DFT results

V2Cr2Al (space group R-3m) was studied in r²SCAN, where its elastic constant (C11) equals 207 GPa, its elastic constant (C12) equals 52.0 GPa, its elastic constant (C13) equals 40.8 GPa, its elastic constant (C33) equals 210 GPa, its elastic constant (C44) equals 66.8 GPa and its elastic constant (C14) equals -1.3 GPa.

Within r²SCAN, LaYMo2Si2C (space group Cm) is found to have an elastic constant (C11) of 238 GPa, an elastic constant (C12) of 118 GPa, an elastic constant (C13) of 74.4 GPa, an elastic constant (C22) of 180 GPa, an elastic constant (C23) of 85.9 GPa and an elastic constant (C33) of 217 GPa.

Sn(BF4)2 (space group C2/m) was studied in r2SCAN+rVV10, where its elastic constant (C46) equals -4.8 GPa.

Sr2RhPt (space group Amm2) was studied in r²SCAN, where its elastic constant (C44) equals 25.6 GPa, its elastic constant (C55) equals 19.3 GPa and its elastic constant (C66) equals 13.9 GPa.

Sc2ZnGa8 (space group P4/mmm) was studied in r²SCAN, where its elastic constant (C11) equals 122 GPa, its elastic constant (C12) equals 34.8 GPa, its elastic constant (C13) equals 74.5 GPa, its elastic constant (C33) equals 86.3 GPa, its elastic constant (C44) equals 31.7 GPa and its elastic constant (C66) equals 29.2 GPa.

La6C2NSe3 (space group C2/m) was studied in r²SCAN, where its elastic constant (C44) equals 59.3 GPa, its elastic constant (C55) equals 59.1 GPa, its elastic constant (C66) equals 39.8 GPa, its elastic constant (C15) equals -12.7 GPa, its elastic constant (C25) equals 12.8 GPa and its elastic constant (C35) equals 0.1 GPa.

Within r²SCAN, Nb3Au2 (space group I4/mmm) is found to have an elastic constant (C11) of 278 GPa, an elastic constant (C12) of 125 GPa, an elastic constant (C13) of 146 GPa, an elastic constant (C33) of 302 GPa, an elastic constant (C44) of 80.2 GPa and an elastic constant (C66) of 4.6 GPa.

K2Mg[B6O7(OH)6]2·4H2O (space group P-1) was studied in r²SCAN, where its elastic constant (C24) equals 4.5 GPa, its elastic constant (C25) equals -5.1 GPa, its elastic constant (C26) equals 0.0 GPa, its elastic constant (C34) equals -0.7 GPa, its elastic constant (C35) equals -13.0 GPa and its elastic constant (C36) equals 3.2 GPa.

Within r²SCAN, MnTi3Te6 (space group R-3) is found to have an elastic constant (C15) of 4.5 GPa.

MnGa2S4 (space group C2/c) was studied in r²SCAN, where its elastic constant (C11) equals 62.8 GPa, its elastic constant (C12) equals 26.6 GPa, its elastic constant (C13) equals 19.0 GPa, its elastic constant (C22) equals 101 GPa, its elastic constant (C23) equals 34.2 GPa and its elastic constant (C33) equals 113 GPa.

Within r²SCAN, Y3ZrAs4 (space group Cmmm) is found to have an elastic constant (C44) of 48.1 GPa, an elastic constant (C55) of 94.4 GPa and an elastic constant (C66) of 48.3 GPa.

ZrTa2Mo (space group Immm) was studied in r²SCAN, where its elastic constant (C11) equals 277 GPa, its elastic constant (C12) equals 137 GPa, its elastic constant (C13) equals 118 GPa, its elastic constant (C22) equals 253 GPa, its elastic constant (C23) equals 116 GPa and its elastic constant (C33) equals 287 GPa.